With r²SCAN, we obtain for the (10-10) ErPdZn surface (P-62m, No. 189) (terminated by Er over Pd) a surface relaxation Δz of the outer Er atoms (relative to the slab center, outward positive) of -0.20 angstrom.
Calculations on LaZrSbO6 (P312, No. 149) with GGA-PBEsol yield a G_H of 53.37 GPa, a VRH Young's modulus of 141.4 GPa, an elastic stiffness coefficient c11 of 247.9 GPa, an elastic stiffness coefficient c12 of 127.7 GPa and an elastic stiffness coefficient c13 of 94.94 GPa.